Calculated properties

With r²SCAN+rVV10, we obtain for K2Pd3Te4 (space group Fmmm) a volume of the unit cell of 1049 Å³ and a number of formula units Z of 4.
With r2SCAN, we obtain for Ba6CuSb2 (space group P-62m) a volume of the unit cell (Z = 1) of 377.5 Å³.
With MS2, we obtain for B2 CuPd (space group Pm-3m) a volume of the unit cell of 26.07 Å³ and a number of formula units Z of 1.
With r2SCAN, we obtain for Pd2MnIn (space group Fm-3m) a volume of the unit cell of 259.2 Å³ and a number of formula units Z of 4.
With PBEsol, we obtain for C3GeSn8 (space group P3m1) a volume of the unit cell of 267.3 Å³ and a number of formula units Z of 1.
Calculations on Bi2O5Rb2 (space group P1) with r2SCAN yield a volume of the unit cell of 187.3 Å³ and a number of formula units Z of 1.
With r2SCAN, we obtain for Ba3O16Pb5Si4 (space group Pm) a volume of the unit cell (Z = 1) of 449.2 Å³.
Calculations on GaInNNi6 (space group P4_2/mmc) with PBEsol yield a volume of the unit cell of 201.0 Å³ and a number of formula units Z of 2.
Calculations on CoRh (space group Pmmn) with PBEsol yield a volume of the unit cell (4 atoms) of 48.84 Å³.
With PBEsol, we obtain for Ge2AlTaO6 (space group P4/mmm) a volume of the unit cell (10 atoms) of 114.5 Å³.
Calculations on IMn2P (space group Cm) with PBE yield a volume of the unit cell (Z = 2) of 163.5 Å³.
With r2SCAN, we obtain for MgO10Sn4Zn (space group Amm2) a volume of the unit cell of 418.4 Å³, a number of formula units Z of 2 and a volume per atom of 13.07 Å³.
With WC, we obtain for Ag2CdGeS2Se2 (space group Fmm2) a volume of the unit cell of 772.7 Å³ and a number of formula units Z of 4.
Calculations on AuBiOS (space group Cmme) with GAM yield a volume of the unit cell (Z = 4) of 318.4 Å³.
With r2SCAN, we obtain for O3Rb2Si (space group Cmcm) a volume of the unit cell (24 atoms) of 440.9 Å³.
With HISS, we obtain for AgI4Li2Na (space group Aem2) a volume of the unit cell of 1156 Å³ and a number of atoms in the cell of 32.
With GAM, we obtain for Ag3NaS3SeZr (space group R3m) a volume of the unit cell (hexagonal axes) of 762.3 Å³ and a number of formula units Z of 3.
Calculations on CdF7RbZr (space group Cmcm) with r2SCAN yield a volume of the unit cell of 645.2 Å³, a number of atoms in the cell of 40 and a volume per atom of 16.13 Å³.
Calculations on Br2H2SSeTl4 (space group Pm) with LDA yield a volume of the unit cell of 245.3 Å³ and a number of atoms in the cell of 10.
Calculations on BeF6K2Mg (space group Fm-3m) with r2SCAN yield a volume of the unit cell of 446.0 Å³, a number of formula units Z of 4 and a volume per atom of 11.15 Å³.
Calculations on AsLiSe2 (space group R3m) with LAK yield a volume of the unit cell (hexagonal axes, Z = 3) of 272.8 Å³ and a volume per atom of 22.74 Å³.
With PBEsol, we obtain for MgAgCl3 (space group R-3) a volume of the unit cell (hexagonal axes) of 647.3 Å³ and a number of atoms in the cell of 30.
With r2SCAN, we obtain for Ba4BrH4I3Se4 (space group Cm) a volume of the unit cell of 1112 Å³ and a number of atoms in the cell of 32.
With PBEsol, we obtain for HfW2B4 (space group Immm) a volume of the unit cell of 139.9 Å³ and a number of atoms in the cell of 14.